According to DFT (r2SCAN), orthorhombic AlMgAgF<sub>6</sub> [Pmma] has a cell volume V of 215.1 Å³ and a number of atoms in the cell of 18.
At the DFT (r2SCAN) level, orthorhombic Zn<sub>3</sub>B<sub>2</sub>O<sub>6</sub> [Pnnm] shows a unit cell volume (22 atoms) of 208.8 Å³.
At the DFT (PBEsol) level, YScCu2 [P4/mmm] shows a volume of the conventional unit cell (4 atoms) of 73.07 Å³ and a volume per atom of 18.27 Å³.
According to hybrid DFT (HSE06), trigonal La<sub>2</sub>SSeH<sub>2</sub> [P-3m1] has a conventional cell volume (6 atoms) of 112.4 Å³.
At the DFT (PBEsol) level, rhombohedral ZnCdSeTe [R3m] shows a volume of the conventional unit cell (hexagonal axes) of 336.7 Å³, a number of formula units Z of 3 and a volume per atom of 28.06 Å³.
At the DFT (r2SCAN) level, orthorhombic RbO<sub>2</sub>Cl [Cmcm] shows a unit cell volume (16 atoms) of 320.6 Å³.
According to DFT (PBEsol), Sr2HgSn [I4/mmm] has a unit cell volume (8 atoms) of 250.7 Å³ and a volume per atom of 31.33 Å³.
According to DFT (r2SCAN), tetragonal AlTlAgLiS<sub>4</sub> [I-4] has a volume of the conventional unit cell of 358.5 Å³ and a number of formula units Z of 2.